Computed values

Crystal; Space group; System; Functional; Remark; Result
CaBeZn2S4; I-42m, tetragonal; -; HSE06; -; "optical absorption threshold at 10 per micron 4.479 eV; spectral reflectance at 589 nm 15.58 %; RI at 589 nm 2.304; imaginary part of the refractive index at 589 nm 0.000; RI at 193 nm 2.919; imaginary part of the refractive index at 193 nm 1.953"
CaMn2N2; P-3m1, trigonal; -; r2SCAN; -; bulk modulus B 115 GPa
a-Zr31.1La2.7O66.2; -; -; r2SCAN+rVV10; a learned potential made the glass; mass per unit volume 5.52 g/cm³
CdGaPS; R3m, rhombohedral; -; r2SCAN; signs depend on the cell's orientation; "electronic term of the EO tensor element r33 -3.06 pm/V; electronic term of the EO tensor element r22 1.86 pm/V; electronic term of the EO tensor element r51 1.16 pm/V; electronic term of the EO tensor element r13 1.14 pm/V"
CdZn3Se4; P-4m2; interstitial Se, in the growth that favours it most; r2SCAN+rVV10 with HSE06 band edges; -; "ΔEf(q = +2) with the Fermi energy at the VBM 1.75 eV; ΔEf(q = +1) with the Fermi energy at the VBM 1.52 eV; ΔEf(q = 0) with the Fermi energy at the VBM 1.75 eV; ΔEf(q = -1) with the Fermi energy at the VBM 4.54 eV; ΔEf(q = -2) with the Fermi energy at the VBM 6.67 eV"
MgLaPd2Ga; I-4m2, tetragonal; -; MS2; -; density of states N(E) averaged over approximately EF ± 0.2 eV 0.558 states/eV per atom
Sn2Ge; Cmcm, orthorhombic; -; r2SCAN; -; magnetization M 0.00 Bohr magnetons per atom
Sc5Se8; C2/m, monoclinic; -; Meep, on r2SCAN+rVV10; -; "WGP ER (λ = 193 nm) 17.1 dB; transmission of the wire grid at 193 nm 26 %"
barium gallate; Cc, monoclinic; -; r2SCAN; without LO-TO splitting; top zone-centre optical mode 742 cm^-1
TiAuSi2; Cmcm, orthorhombic; -; r2SCAN; -; "unscreened free-electron (Drude) plasma energy 3.71 eV; lowest principal unscreened plasma frequency 2.97 eV; lowest plasmon energy 18.21 eV; absorptance averaged over the solar spectrum in the opaque limit 43 %; daylight transmission at 10 nm thickness 15 %; width of the hyperbolic frequency range 0.00 eV"
W5Mn4Ru; P4/mmm, tetragonal; -; r2SCAN; -; formation energy per atom 0.26 eV atom⁻¹
KNaSi2O5; P21/c, monoclinic; -; r2SCAN; -; "EFG tensor eigenvalue Vzz for K -0.96 ×10²¹ V/m²; potassium electric field gradient (EFG) asymmetry parameter 0.61; K NQCC (absolute value) 1.39 MHz; highest zero-field quadrupole resonance frequency of the K nuclei 0.738 MHz; EFG tensor eigenvalue Vzz for Na -1.28 ×10²¹ V/m²; sodium electric field gradient (EFG) asymmetry parameter 0.88"
SnTe; R3m; -; r2SCAN+rVV10; -; "per-axis rms displacement of Sn atoms from equilibrium at 0 K 0.047 Å; per-axis rms displacement of Te atoms from equilibrium at 0 K 0.042 Å"
LiGeP; P63mc, hexagonal; -; r2SCAN; -; me* 0.32 m_0
Ta3FeRu4; Pmmm, orthorhombic; -; r2SCAN with spin–orbit coupling; -; "magnetic anisotropy energy density 0.46 MJ/m³; E_MCA 0.35 meV per magnetic atom"
Hf2FeNi; P4/mmm, tetragonal; -; r2SCAN; -; mean combined spin moment of each Fe atom and the polarization it induces 1.04 μB
YSc4GaN6; P3m1, trigonal; at the lattice parameters of YSc4InN6; MACE-MPA-0 (machine-learned potential); -; "elastic stiffness coefficient c44 78.33 GPa; isotropic Poisson ratio (VRH) 0.242; longitudinal sound velocity vl (polycrystalline) 7.612 km/s; transverse elastic wave velocity in the polycrystal 4.442 km/s; Debye temperature from elastic constants 635.3 K"
PrGa3(BO3)4; R32, rhombohedral; -; r2SCAN shifted to the HSE06 gap; -; "static refractive index n(0) 1.78; high-frequency dielectric constant 3.18; RI at 589 nm 1.80; static electronic birefringence 0.062; birefringence at 589 nm 0.064; Abbe number Vd 65"
Cu3Co3Se8; R-3m, rhombohedral; -; r2SCAN+DMFT at 600 K with a fixed double counting; -; magnetic-ion contribution to the states at the poorer edge of the DMFT gap (0 if there is no gap or a wide band sets it) 0.00 %
BaMg2P2; P-3m1, trigonal; 600 K; r2SCAN+rVV10; -; "median mean free path of heat-carrying phonons 24 nm; thermal-conductivity-weighted median phonon group velocity 3.0 km/s; median τ of heat-carrying phonons 8.3 ps"
BaSrYWO6; P2; -; HSE06; -; calculated Eg (direct) 1.03 eV
Zr2AgAl; I4/mmm, tetragonal; -; TM; -; calculated energy gap 0.00 eV
La3Y3In3Mg2Al; Imm2; -; MACE-MPA-0 (machine-learned potential); -; lowest zone-center optical phonon frequency (negative if imaginary) 41.38 cm^-1
Rb4NaCuO2Se; P4/mmm, tetragonal; -; r2SCAN+rVV10; -; "EFG tensor eigenvalue Vzz for Rb -11.3 ×10²¹ V/m²; rubidium electric field gradient (EFG) asymmetry parameter 0.48; Rb NQCC (absolute value) 36.5 MHz; highest zero-field quadrupole resonance frequency of the Rb nuclei 18.9 MHz; EFG tensor eigenvalue Vzz for Na -4.59 ×10²¹ V/m²; sodium electric field gradient (EFG) asymmetry parameter 0.00"